| crystal | symmetry | method | result |
|---|---|---|---|
| Eu2AlTaO6 | R-3, no. 148 | DFT-r2SCAN | maximum local moment m_max 6.73 Bohr magnetons; magnetization 1.39 T; energy change from FM to the most stable non-FM ordering 4 meV per magnetic atom |
| KMoO3 | Pm-3m, no. 221 | DFT-PBE | compression modulus 187 GPa |
| YLu3Pt4Sb4 | P-43m, no. 215 | DFT-PBEsol | mass per unit volume 11.52 g cm⁻³; average distance from each atom to its closest neighbor 2.794 angstrom; lattice parameter a 6.473 angstrom; mean separation ⟨d⟩ between yttrium and its 4 closest neighbors 2.828 angstrom; mean separation ⟨d⟩ between lutetium and its 4 closest neighbors 2.794 angstrom |
| ScMgAl | Cmmm, no. 65 | DFT-r2SCAN | mass per unit volume 2.63 g cm⁻³; ΔE vs. competing phases 62 meV/atom; cohesive energy 3.37 eV per atom; total DOS at the Fermi energy 0.46 per eV per atom |